Simulation summary

According to rev-vdW-DF2, Pb<sub>2</sub>ZnO<sub>2</sub>Cl<sub>2</sub> [C2/m] has a unit cell volume of 282.3 Å³ and a number of formula units Z of 2.

According to MACE-MPA-0 (machine-learned potential), hafnium titanate [P-42<sub>1</sub>m] has a cell volume V of 140.2 Å³ and a number of atoms in the cell of 12.

According to PBEsol, MgZnO<sub>2</sub> [P3m1] has a cell volume (4 atoms) of 47.33 Å³ and a volume per atom of 11.83 Å³.

According to r2SCAN, InMo<sub>2</sub>O<sub>2</sub> [R-3m] has a volume of the conventional unit cell (hexagonal axes, Z = 3) of 206.2 Å³.